Simulation summary

According to r2SCAN + SOC, KTiPSe5 (C2/m) (remark: The undoped crystal's own electrons and holes change the coefficient by 10 μV/K or more up to 10¹⁹ per cm³ at 900 K, and the second set's often at heavier doping and lower temperature too. Those values hang on the gap, and on giving electrons and holes the same relaxation time. r2SCAN usually makes a gap too narrow. HSE06 gives these bands a gap of 1.63 eV) has a Seebeck coefficient along the maximum-conductivity direction at zero doping and T = 600 K of -627 μV/K, a Seebeck coefficient along the maximum-conductivity direction at zero doping and T = 900 K of -418 μV/K, an undoped Seebeck coefficient along the second-best conducting direction at 600 K of 988 μV/K, an undoped Seebeck coefficient along the second-best conducting direction at 900 K of 686 μV/K, a Seebeck coeff. (intrinsic, 3rd most conductive direction, 600 K) of -49 μV/K and a Seebeck coeff. (intrinsic, 3rd most conductive direction, 900 K) of 191 μV/K.